First-principles data

* ZnMoN2 in P63mc: r²SCANh total spin moment 0.00 μB per formula unit
* Rh3Ni2Pt2 in Cmcm: DFT (LDA) magnetic moment 0.00 μB/formula unit
* CrRuO₃ in R3c: vdW-DF-cx (remark: not the ground state) total magnetic moment 0.00 μB per formula unit
* Zn₃MnS₄ in P3m1: r²SCAN+rVV10 total spin moment 0.00 μB per formula unit
* Ba₂VO₄ in I4/mmm: DFT-r2SCAN (remark: other calculations of this phase find no net moment) magnetic moment 1.00 μB per formula unit
* BaSrMnZn₂As₂O₂ in I4mm: DFT-PBEsol (remark: other calculations of this phase find no net moment) total spin moment 4.49 μB per formula unit
* Nb₂GaSi₃ in C2: DFT-r2SCAN magnetic moment per formula unit 0.00 μB
* Ba₃CaSi₂O₈ in P3̄m1: DFT-r2SCAN total magnetic moment per formula unit 0.00 μB
* Co₂BC₃ in Fmmm: SCAN+rVV10 (remark: doubtful; another spin order may be lower) total magnetization per formula unit 2.33 μ_B
* ErRh₂In in Fm3̄m: DFT-PBE (remark: 4f moments left out) total magnetization per formula unit 0.00 μ_B
* dinickel silicide (Ni₂Si) in Cmc2₁: DFT-r2SCAN net magnetic moment 0.00 μB/formula unit
* Ag₃GaAl₄ in R3̄m: DFT-r2SCAN net magnetic moment 0.00 μB per formula unit
* Fe2Co2Ni3Au5 in Cm: DFT-r2SCAN (remark: another spin order may be lower) magnetic moment per formula unit 12.68 μB
* Mg₃CdO₄ in Pmn2₁: DFT-HSE06 total spin moment per formula unit 0.00 μB
* As₂TeSe₆ in C2/m: r²SCAN+D4 magnetic moment 0.00 μB/formula unit
* CsSiIO₆ in P312: r²SCAN+rVV10 magnetic moment 0.00 μB per formula unit